Computed values

| compound | space group | method | bare plasma frequency ω_pl [eV] | rms band velocity at the Fermi level [×10⁵ m/s] | ρ_0 × λ [×10⁻¹⁶ Ω m²] | minimum unscreened plasma frequency [eV] | maximum plasma frequency [eV] | resistivity–mean free path product along the best axis [×10⁻¹⁶ Ω m²] |
|---|---|---|---|---|---|---|---|---|
| Pt3RuCe4 | Pmm2 | r²SCAN | 3.21 | 2.34 | 15.1 | 2.68 | 3.60 | 12.4 |